Calculated properties

compound  symmetry  case  theory  remark  result  experiment
LiCuPdF6  P42nm, tetragonal  -  r2SCAN meta-GGA  -  magnetization M 0.00 μB/atom  -
C16H4I4N4  P-1, triclinic  -  PET-OMAD-S+D3(BJ) (machine-learned potential)  -  VRH shear modulus G 10.81 GPa; Young's modulus E in the Hill approximation 27.70 GPa; νH 0.281  -
glassy Te0.61Si0.22In0.17  -  -  r2SCAN+rVV10  a learned potential made the glass; this method failed its lab check; its conductivities tend to be low  thermal conductivity at 300 K from Allen-Feldman theory 0.117 W m-1 K-1; α(300 K) 0.106 mm²/s  -
Sr5P2O2  Cmmm, orthorhombic  -  r2SCAN meta-GGA  -  magnetization M 0.00 μB/atom  -
HfZr2N3  P-3m1, trigonal  -  r2SCAN meta-GGA  -  E_form -1.92 eV per atom  -
K2Zn3RuF12  R-3m, rhombohedral  -  r2SCAN meta-GGA  -  E_above_hull 71 meV per atom; E_coh 3.80 eV per atom; density 3.56 g/cc  -
TaVPt2Al2  P-4m2, tetragonal  -  HSE06 hybrid DFT  -  highest zone-center phonon frequency of the computed cell 356.3 1/cm; mixing energy relative to TaPtAl and VPtAl in the F-43m structure 16.92 meV per atom  -
(101)-oriented PdZnIn surface  Pnma, orthorhombic  -  r2SCAN meta-GGA  -  WF 4.10 eV  -
V2O4.625Te0.375  Pmmn, orthorhombic  configurationally random alloy  r2SCAN+rVV10  The cell didn't keep the structure that is given, since its atoms moved up to 1.3 Å from their sites, so its values are those of a distorted form  site-averaged size of the atomic-sphere spin moment on vanadium 0.27 μ_B  -
Mg2Zn2S3Se  C2/m, monoclinic  -  GGA-PBEsol  -  average volume per atom 17.2 A^3/atom  -
Mg2CdZnSe4  I-42m, tetragonal  Li substitutional on Zn (Li_Zn)  r2SCAN+rVV10 with HSE06 band edges  -  ε(−1/0) − Ev 0.61 eV; Ec − ε(−1/0) 2.10 eV  -
Rh4Zn3Ge  R-3m, rhombohedral  -  r2SCAN meta-GGA  -  Re εr at 633 nm wavelength 2.1; imaginary part of the relative permittivity at 633 nm 17  -
O1-NiO2  P-3m1, trigonal  CB electrons  HSE06 + spin-orbit coupling  -  Seebeck coefficient at 900 K and a carrier concentration of 1e+18 cm⁻³ -788 μV/K; Seebeck coefficient at 900 K and a carrier concentration of 1e+19 cm⁻³ -590 μV/K; Seebeck coefficient at 900 K and a carrier concentration of 1e+20 cm⁻³ -393 μV/K; Seebeck coefficient at 900 K and a carrier concentration of 1e+21 cm⁻³ -207 μV/K  -
K6Na14ZnTl18  Pm-3, cubic  -  r2SCAN meta-GGA  -  average volume per atom 30.3 A^3/atom  -
SrAu3Ga5  Cmcm, orthorhombic  -  r2SCAN meta-GGA  -  minimum Au–Ga interatomic distance 2.50 Å; nearest-neighbour spacing d(Ga–Ga) 2.64 Å; minimum Sr–Au interatomic distance 3.42 Å  -
Ba3SnS4  Pmm2  -  r2SCAN+rVV10  -  electron density-of-states effective mass 1.4 mₑ; effective conduction band density of states (300 K) 3.9e+19 cm^-3; energy difference between the first and second conduction bands 1.80 eV; effective hole mass 0.61 mₑ; effective hole mass for density of states calculations 0.74 mₑ; valence band effective density of states Nv at 300 K 1.6e+19 cm^-3  -
brookite TiO2  -  gap: G0W0, wavelength: 589, thickness: 500  r2SCAN meta-GGA  -  calculated Kane parameter Ep for the transition across the lowest direct bandgap 0.00 eV  -
LaNi2SnP  P4/nmm, tetragonal  -  r2SCAN meta-GGA  -  elastic modulus 96.1 GPa; Poisson's ratio σ 0.35; density 7.45 g/cc; bulk modulus 110 GPa; bulk-to-shear modulus ratio 3.09; compressional wave velocity 4.59 km/s  -
Na2NpSnO6  P21/c, monoclinic  -  r2SCAN meta-GGA  -  electron density-of-states effective mass 2.3 mₑ; effective conduction band density of states (300 K) 8.7e+19 cm^-3; splitting between the lowest CB and the next like-spin CB 0.08 eV; effective hole mass for density of states calculations 38 mₑ; valence band effective density of states Nv at 300 K 6e+21 cm^-3; valence-band separation Ev1 − Ev2 within the VBM spin channel 0.37 eV  -
kesterite Ag2ZnSnS4  -  -  r2SCAN meta-GGA  -  high-frequency dielectric constant ε∞ 6.76; ionic permittivity 2.85; index of refraction 2.60; optical birefringence 0.020; below-bandgap Fresnel reflectance 0.198; electronic polarizability 28.9 Å³ per formula unit  -
cattierite (CoS2)  -  -  AM05  -  magnetization M 0.16 μB/atom  saturation moment per atom 0.28 μB (ground state)
VNiPd6  P4/mmm, tetragonal  -  r2SCAN meta-GGA  -  Vzz(V) -1.68 ×10²¹ V/m²; (Vxx − Vyy)/Vzz at the V site 0.00; size of the V NMR quadrupolar coupling CQ 2.12 MHz; highest ν_NQR(V) 0.453 MHz; Vzz(Ni) 10.8 ×10²¹ V/m²; (Vxx − Vyy)/Vzz at the Ni site 0.00  -
AgLaSn  P4/nmm, tetragonal  -  GGA-PBEsol  -  D(E) averaged from about 0.2 eV below to about 0.2 eV above EF 0.389 states/eV per atom; direction-averaged Drude plasma frequency 2.314 eV; ab-plane unscreened plasma frequency 2.622 eV; c-axis unscreened plasma energy 1.519 eV; direction-averaged ρλ 37.80 10⁻¹⁶ Ω m²; basal-plane ρλ 32.10 10⁻¹⁶ Ω m²  -
rhombohedral Sb2Te3  R-3m  -  r2SCAN + spin-orbit coupling  The undoped crystal's own electrons and holes change the coefficient by 10 μV/K or more up to 10¹⁸ per cm³ at 300 K, up to 10¹⁹ at 600 K and up to 10²⁰ at 900 K, and the second set's often at heavier doping and lower temperature too. Those values hang on the gap, and on giving electrons and holes the same relaxation time. r2SCAN usually makes a gap too narrow. HSE06 gives these bands a gap of 0.04 eV  a-axis electrical conductivity per relaxation time σ/τ of the undoped material at 300 K 0.28 ×10¹⁸ per Ω m s; a-axis electrical conductivity per relaxation time σ/τ of the undoped material at 600 K 2.6 ×10¹⁸ per Ω m s; a-axis electrical conductivity per relaxation time σ/τ of the undoped material at 900 K 7.1 ×10¹⁸ per Ω m s; intrinsic σ/τ along c at 300 K 0.057 ×10¹⁸ per Ω m s; intrinsic σ/τ along c at 600 K 0.76 ×10¹⁸ per Ω m s; intrinsic σ/τ along c at 900 K 2.4 ×10¹⁸ per Ω m s  -